Calculated properties

Ba2VO(PO4)2(110) slab in C2/c, monoclinic, top layer O, then O and BaO by r2SCAN+U → offset of occupied surface levels above the VB edge 0.30 eV, isotropic surface stress f (tensile positive) -0.2 N/m
half-Heusler ZrRhBi(100) slab, top layer a half-occupied layer of Rh, then ZrBi by r2SCAN → offset of occupied surface levels above the VB edge 0.55 eV, depth of empty surface states below the conduction band minimum 0.42 eV, isotropic surface stress f (tensile positive) 1.0 N/m
diopside (CaMgSi2O6) in C2/c, monoclinic, (110) surface, top layer O (out of SiO2), then SiO (out of SiO2) and O by r2SCAN → offset of occupied surface levels above the VB edge 1.09 eV, depth of empty surface states below the conduction band minimum 0.56 eV, isotropic surface stress f (tensile positive) 2.3 N/m
SiO2(001) slab in P-1, triclinic, top layer O, then Si by r2SCAN → offset of occupied surface levels above the VB edge 3.24 eV, depth of empty surface states below the conduction band minimum 0.58 eV, isotropic surface stress f (tensile positive) -0.1 N/m
Li4GeO4 in Cmcm, (111) surface, ending in Li over O and 2 Li by r2SCAN → offset of occupied surface levels above the VB edge 0.19 eV, depth of empty surface states below the conduction band minimum 0.62 eV, isotropic surface stress f (tensile positive) -0.2 N/m
lanthanum titanium oxide (La4Ti3O12) in R-3, rhombohedral, (10-11) surface, top layer O, then Ti by r2SCAN → offset of occupied surface levels above the VB edge 0.24 eV, isotropic surface stress f (tensile positive) 0.2 N/m
SrGeTeO6 in P312, (0001) surface, ending in half a plane of Sr over 3 O by r2SCAN → offset of occupied surface levels above the VB edge 0.29 eV, isotropic surface stress f (tensile positive) -1.1 N/m
Ba2SiS4(010) slab in Pnma, orthorhombic, top layer a half-occupied layer of S, then Ba2SiS2 by r2SCAN+rVV10 → offset of occupied surface levels above the VB edge 0.22 eV, isotropic surface stress f (tensile positive) 0.0 N/m
BaCoF5 in P212121, (110) surface, ending in half a plane of F over F, F, 2 F and BaCoF2 by r2SCAN+U → offset of occupied surface levels above the VB edge 0.39 eV, depth of empty surface states below the conduction band minimum 0.17 eV, isotropic surface stress f (tensile positive) 0.3 N/m
SrSiN2(110) slab in P2_1/c, monoclinic, top layer N, then Si, N and Sr by r2SCAN → offset of occupied surface levels above the VB edge 0.16 eV, depth of empty surface states below the conduction band minimum 0.89 eV, isotropic surface stress f (tensile positive) 0.3 N/m
potassium protactinium fluoride (K2PaF7) in C2/c, monoclinic, (001) surface, top layer a half-occupied layer of F, then a half-occupied layer of F and F by r2SCAN → offset of occupied surface levels above the VB edge 0.10 eV, isotropic surface stress f (tensile positive) 0.0 N/m
α-PbO2-type GeO2(001) slab, top layer O, then Ge by r2SCAN → offset of occupied surface levels above the VB edge 0.22 eV, isotropic surface stress f (tensile positive) -3.5 N/m